Task: estimate the DFT-LDA result for SrCaAuAg [F-43m].
Answer: cell volume V 387.9 Å³ and number of atoms in the cell 16